DFT results

Q: What does r²SCAN+rVV10 shifted to the HSE06 gap give for Rb2HI in R-3m, rhombohedral?
A: The refractive index for 589 nm light polarised normal to the c axis is 1.71 and the refractive index for 589 nm light polarised parallel to the c-axis is 1.74.